Simulation summary

When Ba$_2$PbBi$_2$ (#71) is calculated with GGA-PBEsol, the unit cell volume (Z = 2) is 375.7 Å³.
We ran GGA-PBEsol on ordered Zr$_{0.25}$Ti$_{0.75}$Si$_2$ (#38) and found that its unit cell volume is 350.1 Å³ and its number of atoms in the cell is 24.
We ran rigid-ion Morse (force field) on orthorhombic perovskite MgGeO$_3$ and found that its unit cell volume (Z = 4) is 187.9 Å³.
We ran r²SCAN on PtIn (R-3m) and found that its unit cell volume (hexagonal axes) is 106.2 Å³ and its number of atoms in the cell is 6.
We ran GGA-PBE on LiAu$_2$ (#191) and found that its unit cell volume (3 atoms) is 54.35 Å³ and its volume per atom is 18.12 Å³.
We ran MACE-MPA-0 (machine-learned potential) on Rh$_2$AuAg (#10) and found that its unit cell volume is 63.49 Å³, its number of atoms in the cell is 4 and its volume per atom is 15.87 Å³.
When NaAsSe$_2$ (#61) is calculated with BLYP, the unit cell volume is 1969 Å³, the number of atoms in the cell is 64 and the volume per atom is 30.77 Å³.
When Cs$_2$MoOF$_5$ (#107) is calculated with PET-OMat-S (machine-learned potential), the unit cell volume (Z = 2) is 412.3 Å³ and the volume per atom is 22.91 Å³.